Calculated properties

When KVOF4 (No. 14) is calculated with DFT (r2SCAN), the mean on site force constant (K) is 31 N/m, the mean on site force constant (V) is 752 N/m, the mean on site force constant (O) is 317 N/m and the mean on site force constant (F) is 145 N/m.
When Ba2CuZn2P3 (No. 194) is calculated with DFT (r2SCAN), the mean on site force constant (Ba) is 76 N/m, the mean on site force constant (Cu) is 69 N/m, the mean on site force constant (Zn) is 71 N/m and the mean on site force constant (P) is 110 N/m.